At the MACE-MPA-0 (machine-learned potential) level, orthorhombic TaBa₂NaO₅ [Immm, No. 71] shows a volume of the conventional unit cell (18 atoms) of 325.0 Å³.